## ordered Cd₀.₆Hg₀.₄S₀.₈Se₀.₂(1 0 0) slab (I-4m2, No. 119), thickness t = 6.3 Å
DFT-LDA results
surface ionization energy: 5.57 eV